r2SCAN+U predicts that NiCO4 in P21 has an effective electron mass in the a direction of 3.0 m0. r2SCAN+rVV10 predicts that Cmcm CaAg(010) on P63/mmc CaIn2P2(10-12) has a d_min (film–substrate) of 2.47 Å and an interfacial dipole shift of -1.94 eV. r²SCAN predicts that tetragonal RbCsH2Br4 in I422, #97 (remark: without LO-TO splitting) has a maximum zone-center phonon frequency (no LO-TO splitting) of 869 cm-1. r²SCAN gives tetragonal InIrTiMg in P4mm, #99 a volume of 17.7 Å³ per atom. r²SCAN gives monoclinic RuTi4Zr in C2/m, #12 a 44 component of the elastic stiffness tensor in Voigt notation of 60.9 GPa, a 55 component of the elastic stiffness tensor in Voigt notation of 63.3 GPa, a 66 component of the elastic stiffness tensor in Voigt notation of 70.0 GPa, a 15 component of the elastic stiffness tensor in Voigt notation of 0.5 GPa, a 25 component of the elastic stiffness tensor in Voigt notation of -4.5 GPa and a 35 component of the elastic stiffness tensor in Voigt notation of -7.6 GPa. BEEF-vdW predicts that trigonal Sb2Ga2SSe5 in P-3m1, #164 has a calculated bandgap of 0.00 eV. MS1 predicts that Nb3Rh in Pm-3n has an average DOS within approximately ±0.2 eV of the Fermi level of 0.678 states/eV per atom. r²SCAN predicts that the vacancy–zirconium complex (V_Hf–Zr_Hf) in orthorhombic hafnia in Pca2_1, #29 (remark: the host may rearrange around Zr_Hf–v_Hf(-1); Zr_Hf–v_Hf can rearrange into a lower defect; the host may rearrange around v_Hf(-1); v_Hf can rearrange into a lower defect) has an association energy for Zr_Hf^{0} + V_Hf^{1-} -> (Zr_Hf–V_Hf)^{1-} (energy cost of separating the pair) of 0.04 eV.